| compound | space group | method | remark | net magnetic moment [μB/formula unit] |
|---|---|---|---|---|
| Tl2PdAs4Se6S2 | Cm | r2SCAN+rVV10 | - | 0.00 |
| W2GaC | P63/mmc | DFT-r2SCAN | - | 0.00 |
| MgAgAs-type LuPtSb | - | DFT-r2SCAN | - | 0.00 |
| KCeCl3 | Pnma, no. 62 | r2SCAN+U | the magnetic order is undecided | 2.0 |
| SmIr3P | I4mm | DFT-r2SCAN | 4f moments left out | 0.00 |
| BaLa26HfAs26 | Pm-3m | r2SCAN+rVV10 | - | 0.00 |
| Sr3RuFe2O9 | P-3m1, no. 164 | DFT-HSE06 | - | 11.98 |
| Co2NiAl | Pmmm, no. 47 | DFT (LDA) | another spin order may be lower | 2.42 |